First-principles data

triclinic BaSiTe3 (P-1) | MACE-MPA-0 (machine-learned potential) | bulk modulus B: 16 GPa